DFT results

[r²SCAN] Cu2GeSiY (I4mm): Drude plasma frequency = 4.82 eV, Fermi-surface rms average of vF = 7.81 ×10⁵ m/s, resistivity–mean free path product (ρλ) = 17.4 ×10⁻¹⁶ Ω m², lowest plasma frequency ωp = 4.57 eV, largest principal plasma frequency = 4.94 eV, product of bulk resistivity and mean free path (ρ0λ) along the optimal axis = 16.3 ×10⁻¹⁶ Ω m²
[r²SCAN] Sc4AgIn3 (P4/mmm): Drude plasma frequency = 3.27 eV, Fermi-surface rms average of vF = 3.80 ×10⁵ m/s, resistivity–mean free path product (ρλ) = 19.4 ×10⁻¹⁶ Ω m², lowest plasma frequency ωp = 3.17 eV, largest principal plasma frequency = 3.32 eV, product of bulk resistivity and mean free path (ρ0λ) along the optimal axis = 18.3 ×10⁻¹⁶ Ω m²
[r2SCAN+rVV10] Ba2IrSr (Cmcm): Drude plasma frequency = 2.43 eV, Fermi-surface rms average of vF = 3.76 ×10⁵ m/s, resistivity–mean free path product (ρλ) = 32.5 ×10⁻¹⁶ Ω m², lowest plasma frequency ωp = 1.74 eV, largest principal plasma frequency = 3.14 eV, product of bulk resistivity and mean free path (ρ0λ) along the optimal axis = 19.7 ×10⁻¹⁶ Ω m²
[r²SCAN] Cu5Pd2Zn (Pbam): Drude plasma frequency = 5.78 eV, Fermi-surface rms average of vF = 8.59 ×10⁵ m/s, resistivity–mean free path product (ρλ) = 13.4 ×10⁻¹⁶ Ω m², lowest plasma frequency ωp = 5.67 eV, largest principal plasma frequency = 5.94 eV, product of bulk resistivity and mean free path (ρ0λ) along the optimal axis = 12.4 ×10⁻¹⁶ Ω m²
[r²SCAN] Co2NiZn8 (Immm): Drude plasma frequency = 4.10 eV, Fermi-surface rms average of vF = 5.89 ×10⁵ m/s, resistivity–mean free path product (ρλ) = 18.2 ×10⁻¹⁶ Ω m², lowest plasma frequency ωp = 2.71 eV, largest principal plasma frequency = 5.24 eV, product of bulk resistivity and mean free path (ρ0λ) along the optimal axis = 12.0 ×10⁻¹⁶ Ω m²
[r²SCAN] Ag5Ga5Zn2 (C2/m): Drude plasma frequency = 5.70 eV, Fermi-surface rms average of vF = 9.37 ×10⁵ m/s, resistivity–mean free path product (ρλ) = 14.9 ×10⁻¹⁶ Ω m², lowest plasma frequency ωp = 4.86 eV, largest principal plasma frequency = 6.49 eV, product of bulk resistivity and mean free path (ρ0λ) along the optimal axis = 11.6 ×10⁻¹⁶ Ω m²
[r²SCAN] Cu4Ga3La2Sn (P-4m2): Drude plasma frequency = 4.57 eV, Fermi-surface rms average of vF = 5.65 ×10⁵ m/s, resistivity–mean free path product (ρλ) = 14.0 ×10⁻¹⁶ Ω m², lowest plasma frequency ωp = 3.67 eV, largest principal plasma frequency = 4.96 eV, product of bulk resistivity and mean free path (ρ0λ) along the optimal axis = 11.9 ×10⁻¹⁶ Ω m²
[r²SCAN] Ti5Ni3 (I4/mcm): Drude plasma frequency = 2.16 eV, Fermi-surface rms average of vF = 1.36 ×10⁵ m/s, resistivity–mean free path product (ρλ) = 16.6 ×10⁻¹⁶ Ω m², lowest plasma frequency ωp = 1.73 eV, largest principal plasma frequency = 2.83 eV, product of bulk resistivity and mean free path (ρ0λ) along the optimal axis = 10.9 ×10⁻¹⁶ Ω m²
[r²SCAN] CuFeZr2 (Fm-3m): Drude plasma frequency = 4.43 eV, Fermi-surface rms average of vF = 4.15 ×10⁵ m/s, resistivity–mean free path product (ρλ) = 11.3 ×10⁻¹⁶ Ω m², current spin polarization = 31 %
[r²SCAN] Pd6PtZn (Fm-3m): Drude plasma frequency = 6.25 eV, Fermi-surface rms average of vF = 4.14 ×10⁵ m/s, resistivity–mean free path product (ρλ) = 6.19 ×10⁻¹⁶ Ω m²
[r²SCAN] B6Nb2Zr (P6/mmm): Drude plasma frequency = 6.93 eV, Fermi-surface rms average of vF = 8.18 ×10⁵ m/s, resistivity–mean free path product (ρλ) = 8.68 ×10⁻¹⁶ Ω m², lowest plasma frequency ωp = 6.92 eV, largest principal plasma frequency = 6.94 eV, product of bulk resistivity and mean free path (ρ0λ) along the optimal axis = 8.56 ×10⁻¹⁶ Ω m²
[r²SCAN] CaCu9Ge4 (I4/mcm): Drude plasma frequency = 3.44 eV, Fermi-surface rms average of vF = 5.97 ×10⁵ m/s, resistivity–mean free path product (ρλ) = 26.3 ×10⁻¹⁶ Ω m², lowest plasma frequency ωp = 3.25 eV, largest principal plasma frequency = 3.53 eV, product of bulk resistivity and mean free path (ρ0λ) along the optimal axis = 24.6 ×10⁻¹⁶ Ω m²
[r²SCAN] BCuLaN (P4/nmm): Drude plasma frequency = 5.04 eV, Fermi-surface rms average of vF = 5.59 ×10⁵ m/s, resistivity–mean free path product (ρλ) = 11.3 ×10⁻¹⁶ Ω m², lowest plasma frequency ωp = 3.98 eV, largest principal plasma frequency = 5.49 eV, product of bulk resistivity and mean free path (ρ0λ) along the optimal axis = 9.64 ×10⁻¹⁶ Ω m²
[r²SCAN] NbScZn6 (P4/mmm): Drude plasma frequency = 3.65 eV, Fermi-surface rms average of vF = 3.99 ×10⁵ m/s, resistivity–mean free path product (ρλ) = 15.9 ×10⁻¹⁶ Ω m², lowest plasma frequency ωp = 2.32 eV, largest principal plasma frequency = 4.15 eV, product of bulk resistivity and mean free path (ρ0λ) along the optimal axis = 12.5 ×10⁻¹⁶ Ω m²
[r²SCAN] HfRhScZn (P4mm): Drude plasma frequency = 4.41 eV, Fermi-surface rms average of vF = 4.18 ×10⁵ m/s, resistivity–mean free path product (ρλ) = 11.9 ×10⁻¹⁶ Ω m², lowest plasma frequency ωp = 3.88 eV, largest principal plasma frequency = 4.65 eV, product of bulk resistivity and mean free path (ρ0λ) along the optimal axis = 10.6 ×10⁻¹⁶ Ω m²
[r²SCAN] Al7Mg6 (R-3m): Drude plasma frequency = 6.50 eV, Fermi-surface rms average of vF = 9.18 ×10⁵ m/s, resistivity–mean free path product (ρλ) = 11.4 ×10⁻¹⁶ Ω m², lowest plasma frequency ωp = 5.35 eV, largest principal plasma frequency = 7.01 eV, product of bulk resistivity and mean free path (ρ0λ) along the optimal axis = 10.1 ×10⁻¹⁶ Ω m²
[r²SCAN] Au2Sc2Zn15 (R-3m): Drude plasma frequency = 4.08 eV, Fermi-surface rms average of vF = 5.10 ×10⁵ m/s, resistivity–mean free path product (ρλ) = 16.6 ×10⁻¹⁶ Ω m², lowest plasma frequency ωp = 3.83 eV, largest principal plasma frequency = 4.54 eV, product of bulk resistivity and mean free path (ρ0λ) along the optimal axis = 13.3 ×10⁻¹⁶ Ω m²
[r²SCAN] Ca3La2Pd2 (C2/m): Drude plasma frequency = 2.55 eV, Fermi-surface rms average of vF = 2.78 ×10⁵ m/s, resistivity–mean free path product (ρλ) = 22.8 ×10⁻¹⁶ Ω m², lowest plasma frequency ωp = 2.36 eV, largest principal plasma frequency = 2.71 eV, product of bulk resistivity and mean free path (ρ0λ) along the optimal axis = 21.1 ×10⁻¹⁶ Ω m²
[r²SCAN] BiPPt4 (C2/m): Drude plasma frequency = 3.11 eV, Fermi-surface rms average of vF = 4.27 ×10⁵ m/s, resistivity–mean free path product (ρλ) = 24.0 ×10⁻¹⁶ Ω m², lowest plasma frequency ωp = 2.70 eV, largest principal plasma frequency = 3.39 eV, product of bulk resistivity and mean free path (ρ0λ) along the optimal axis = 21.4 ×10⁻¹⁶ Ω m²
[r²SCAN] AlMg2Rh4Sn (P4/mmm): Drude plasma frequency = 4.64 eV, Fermi-surface rms average of vF = 7.62 ×10⁵ m/s, resistivity–mean free path product (ρλ) = 20.7 ×10⁻¹⁶ Ω m², lowest plasma frequency ωp = 4.54 eV, largest principal plasma frequency = 4.70 eV, product of bulk resistivity and mean free path (ρ0λ) along the optimal axis = 20.4 ×10⁻¹⁶ Ω m²
[r²SCAN] TiV6W (Amm2): Drude plasma frequency = 3.73 eV, Fermi-surface rms average of vF = 2.50 ×10⁵ m/s, resistivity–mean free path product (ρλ) = 9.77 ×10⁻¹⁶ Ω m², lowest plasma frequency ωp = 2.91 eV, largest principal plasma frequency = 4.78 eV, product of bulk resistivity and mean free path (ρ0λ) along the optimal axis = 6.42 ×10⁻¹⁶ Ω m²
[r2SCAN+rVV10] Au3SeTe4Y8 (R-3m): Drude plasma frequency = 2.12 eV, Fermi-surface rms average of vF = 2.69 ×10⁵ m/s, resistivity–mean free path product (ρλ) = 32.7 ×10⁻¹⁶ Ω m², lowest plasma frequency ωp = 1.97 eV, largest principal plasma frequency = 2.39 eV, product of bulk resistivity and mean free path (ρ0λ) along the optimal axis = 28.1 ×10⁻¹⁶ Ω m²
[r2SCAN+rVV10] BaPtAl (P4/nmm): Drude plasma frequency = 4.35 eV, Fermi-surface rms average of vF = 5.59 ×10⁵ m/s, resistivity–mean free path product (ρλ) = 14.9 ×10⁻¹⁶ Ω m², lowest plasma frequency ωp = 2.01 eV, largest principal plasma frequency = 5.14 eV, product of bulk resistivity and mean free path (ρ0λ) along the optimal axis = 10.9 ×10⁻¹⁶ Ω m²
[r²SCAN] Li3Pt2In3 (R3m): Drude plasma frequency = 6.43 eV, Fermi-surface rms average of vF = 8.98 ×10⁵ m/s, resistivity–mean free path product (ρλ) = 12.0 ×10⁻¹⁶ Ω m², lowest plasma frequency ωp = 5.88 eV, largest principal plasma frequency = 6.69 eV, product of bulk resistivity and mean free path (ρ0λ) along the optimal axis = 10.9 ×10⁻¹⁶ Ω m²
[r2SCAN+rVV10] AsIrLa4Te2 (P2/m): Drude plasma frequency = 1.97 eV, Fermi-surface rms average of vF = 2.89 ×10⁵ m/s, resistivity–mean free path product (ρλ) = 38.9 ×10⁻¹⁶ Ω m², lowest plasma frequency ωp = 1.51 eV, largest principal plasma frequency = 2.34 eV, product of bulk resistivity and mean free path (ρ0λ) along the optimal axis = 28.0 ×10⁻¹⁶ Ω m²
[r²SCAN] TmPdGa2 (Cmcm): Drude plasma frequency = 4.63 eV, Fermi-surface rms average of vF = 6.47 ×10⁵ m/s, resistivity–mean free path product (ρλ) = 15.4 ×10⁻¹⁶ Ω m², lowest plasma frequency ωp = 4.48 eV, largest principal plasma frequency = 4.82 eV, product of bulk resistivity and mean free path (ρ0λ) along the optimal axis = 13.6 ×10⁻¹⁶ Ω m²
[r²SCAN] IrZn (C2/m): Drude plasma frequency = 4.76 eV, Fermi-surface rms average of vF = 6.82 ×10⁵ m/s, resistivity–mean free path product (ρλ) = 15.9 ×10⁻¹⁶ Ω m², lowest plasma frequency ωp = 3.14 eV, largest principal plasma frequency = 5.72 eV, product of bulk resistivity and mean free path (ρ0λ) along the optimal axis = 12.1 ×10⁻¹⁶ Ω m²
[r2SCAN+rVV10] Bi3Y5 (Pnma): Drude plasma frequency = 0.95 eV, Fermi-surface rms average of vF = 1.60 ×10⁵ m/s, resistivity–mean free path product (ρλ) = 95.0 ×10⁻¹⁶ Ω m², lowest plasma frequency ωp = 0.72 eV, largest principal plasma frequency = 1.11 eV, product of bulk resistivity and mean free path (ρ0λ) along the optimal axis = 74.7 ×10⁻¹⁶ Ω m²
[r²SCAN] Ni2Rh6Pd (C2/m): Drude plasma frequency = 4.61 eV, Fermi-surface rms average of vF = 2.64 ×10⁵ m/s, resistivity–mean free path product (ρλ) = 7.24 ×10⁻¹⁶ Ω m², lowest plasma frequency ωp = 4.49 eV, largest principal plasma frequency = 4.75 eV, product of bulk resistivity and mean free path (ρ0λ) along the optimal axis = 6.65 ×10⁻¹⁶ Ω m²
[r²SCAN] AgCo2La2 (Cmmm): Drude plasma frequency = 2.62 eV, Fermi-surface rms average of vF = 3.36 ×10⁵ m/s, resistivity–mean free path product (ρλ) = 26.2 ×10⁻¹⁶ Ω m², lowest plasma frequency ωp = 2.15 eV, largest principal plasma frequency = 2.99 eV, product of bulk resistivity and mean free path (ρ0λ) along the optimal axis = 20.6 ×10⁻¹⁶ Ω m²
[r²SCAN] Tb3Tl5 (Cmcm): Drude plasma frequency = 3.14 eV, Fermi-surface rms average of vF = 4.66 ×10⁵ m/s, resistivity–mean free path product (ρλ) = 24.8 ×10⁻¹⁶ Ω m², lowest plasma frequency ωp = 2.95 eV, largest principal plasma frequency = 3.27 eV, product of bulk resistivity and mean free path (ρ0λ) along the optimal axis = 23.5 ×10⁻¹⁶ Ω m²
[r²SCAN] AgAu2Ba8Ir (P2/m): Drude plasma frequency = 1.92 eV, Fermi-surface rms average of vF = 3.36 ×10⁵ m/s, resistivity–mean free path product (ρλ) = 46.7 ×10⁻¹⁶ Ω m², lowest plasma frequency ωp = 1.86 eV, largest principal plasma frequency = 2.03 eV, product of bulk resistivity and mean free path (ρ0λ) along the optimal axis = 41.5 ×10⁻¹⁶ Ω m²